DFT results

Formula; Symmetry; Method; Computed band gap [eV]; expt.
orthorhombic CdBeS2; #33; r2SCAN+rVV10; 3.03; -
monoclinic CuAlTe2; #6; ωB97X; 5.32; CuAlTe2 (I-42d): band gap = 2.06 eV (approximate)